r²SCAN+rVV10 run on C8H9NO2S [P-1] finished: unit-cell volume = 394.0 Å³, number of formula units Z = 2, volume per atom = 9.380 Å³